Q: What does r²SCAN give for orthorhombic cobalt diselenide (Pnnm)?
A: The conventional cell volume is 104.5 Å³, the number of atoms in the cell is 6 and the volume per atom is 17.41 Å³.

Q: What does r2SCAN+rVV10 give for PaICl (C2/m)?
A: The conventional cell volume is 350.6 Å³, the number of formula units Z is 4 and the volume per atom is 29.22 Å³.

Q: What does revPBE+D3 give for PbZnTe$_2$ (P$\bar{4}$m2)?
A: The conventional cell volume (4 atoms) is 151.4 Å³.

Q: What does r²SCAN give for Sc$_2$PdGe (Fm$\bar{3}$m)?
A: The conventional cell volume (16 atoms) is 293.6 Å³.

Task: estimate the GGA-PBEsol result for KCdSb (P6$_3$/mmc).
Answer: conventional cell volume (Z = 2) 199.8 Å³

Task: estimate the r²SCAN result for Sr$_3$CaH$_8$ (I4/mmm).
Answer: conventional cell volume 380.0 Å³ and number of formula units Z 2

Task: estimate the HSE06 result for Mg2InSbN4 (Pmn21).
Answer: conventional cell volume 221.3 Å³ and number of atoms in the cell 16

Q: What does r²SCAN give for ScZrP (P$\bar{3}$m1)?
A: The conventional cell volume is 130.8 Å³ and the number of atoms in the cell is 6.

Task: estimate the PBE0 result for Ca$_7$MgF$_{16}$ (Fm$\bar{3}$m).
Answer: conventional cell volume 1261 Å³ and number of formula units Z 4

Task: estimate the HSE06 result for ordered AgIn$_{0.5}$Al$_{0.5}$SSe (C2).
Answer: conventional cell volume (16 atoms) 395.2 Å³

Task: estimate the r²SCAN result for Ta$_3$NbW$_2$C$_3$ (P3m1).
Answer: conventional cell volume (9 atoms) 120.4 Å³ and volume per atom 13.38 Å³

Task: estimate the r²SCAN result for TaNb$_2$Pd (Cmmm).
Answer: conventional cell volume 136.8 Å³ and number of atoms in the cell 8

Q: What does GGA-PBEsol give for Mg$_4$ZnCdO$_6$ (C2/m)?
A: The conventional cell volume (Z = 2) is 241.2 Å³ and the volume per atom is 10.05 Å³.

Task: estimate the GGA-PBEsol result for NaGeAs (P3m1).
Answer: conventional cell volume (Z = 1) 70.17 Å³

Task: estimate the GGA-PBEsol result for AuGaSe$_2$ (P3m1).
Answer: conventional cell volume 100.2 Å³ and number of atoms in the cell 4

Q: What does r²SCAN give for SrSbO$_3$ (C2/m)?
A: The conventional cell volume is 286.6 Å³ and the number of atoms in the cell is 20.

Q: What does GGA-PBEsol give for TaRu$_5$Si$_4$ (P4/mmm)?
A: The conventional cell volume (Z = 1) is 129.1 Å³ and the volume per atom is 12.91 Å³.

Q: What does r²SCAN give for LiBa$_4$Ta$_3$O$_{12}$ (Im$\bar{3}$m)?
A: The conventional cell volume (40 atoms) is 554.8 Å³.

Q: What does r2SCAN+U give for Ca$_2$MnTiO$_6$ (P2$_1$/c)?
A: The conventional cell volume is 215.0 Å³ and the number of atoms in the cell is 20.

Task: estimate the r²SCAN result for YMg$_7$ (P$\bar{6}$m2).
Answer: conventional cell volume (8 atoms) 194.3 Å³

Task: estimate the r2SCAN+rVV10 result for NaAlSi (P4/nmm).
Answer: conventional cell volume 122.5 Å³ and number of formula units Z 2

Q: What does HSE06 give for In$_4$AlP$_4$As (Imm2)?
A: The conventional cell volume is 501.6 Å³ and the number of formula units Z is 2.

Task: estimate the MACE-MPA-0 (machine-learned potential) result for Rh$_2$FeAl (P4/mmm).
Answer: conventional cell volume (Z = 1) 54.69 Å³

Q: What does PET-OMAD-S (machine-learned potential) give for ordered Hf$_{0.25}$Zr$_{0.25}$Ti$_{1.5}$Ge (Amm2)?
A: The conventional cell volume is 399.7 Å³ and the number of atoms in the cell is 24.

Q: What does vdW-DF3-opt2 give for TaVPt$_2$Al$_2$ (P$\bar{4}$m2)?
A: The conventional cell volume (Z = 1) is 105.3 Å³.

Task: estimate the r²SCAN result for Cu$_2$NiO$_3$ (Pmmn).
Answer: conventional cell volume 117.0 Å³ and number of atoms in the cell 12

Task: estimate the PET-OMAD-S (machine-learned potential) result for Be$_5$Pd (F$\bar{4}$3m).
Answer: conventional cell volume (Z = 4) 211.1 Å³ and volume per atom 8.794 Å³

Task: estimate the r2SCAN+rVV10 result for YGe$_3$ (Cmcm).
Answer: conventional cell volume (16 atoms) 327.0 Å³ and volume per atom 20.44 Å³

Task: estimate the r²SCAN result for HfAuAg (P4/mmm).
Answer: conventional cell volume 110.0 Å³, number of atoms in the cell 6 and volume per atom 18.34 Å³

Task: estimate the GGA-PBE result for CsPt$_2$Se$_3$ (R$\bar{3}$m).
Answer: conventional cell volume (hexagonal axes, Z = 6) 1079 Å³

Q: What does GGA-PBEsol give for Cu$_4$CoAl$_5$ (P4/mmm)?
A: The conventional cell volume (Z = 1) is 125.6 Å³.

Q: What does GGA-PBEsol give for PdCd (Pm$\bar{3}$m)?
A: The conventional cell volume is 33.07 Å³ and the number of atoms in the cell is 2.